Simulation summary

| formula | space group | theory | remark | result |
|---|---|---|---|---|
| HgAsP(01-15) surface | No. 160 | r2SCAN+rVV10 | may be polar | specific surface energy 0.52 J/m² |
| ordered ZnSe0.75Te0.25 | No. 121 | Stillinger-Weber (force field) | - | polycrystalline shear modulus in the Voigt-Reuss-Hill approximation 32.97 GPa; Hill Young's modulus E_H 85.84 GPa; second-order elastic constant C11 106.7 GPa; second-order elastic constant C12 54.94 GPa; second-order elastic constant C13 55.07 GPa; second-order elastic constant C33 106.1 GPa |
| BiGe6As | R3m | DFT-LDA | - | computed electronic band gap 0.00 eV |
| VCu3Zn2 | No. 123 | r2SCAN meta-GGA | - | interband ε_2 at 0.5 eV 91; interband ε_2 at 0.75 eV 48; interband ε_2 at 1 eV 44; interband ε_2 at 1.25 eV 35; interband ε_2 at 1.5 eV 22; interband ε_2 at 2 eV 16 |
| BaNb3O7N(20-1) surface | No. 8 | r2SCAN meta-GGA | - | specific surface energy 0.59 J/m² |
| C9H6O8Pb2 | No. 2 | r2SCAN+rVV10 | - | m_h at 15° to the (100) plane normal 3.6 mₑ; hole effective mass m_h* at 14° to the [1−1−1] axis 5.7 mₑ; hole effective mass m_h* at 11° to the [01−1] axis 28 mₑ |
| HoVB4 | No. 55 | r2SCAN meta-GGA | - | E_f -0.80 eV atom⁻¹ |
| Ni2GaZn | No. 194 | DFT (PBEsol) | - | bulk modulus B 150 GPa |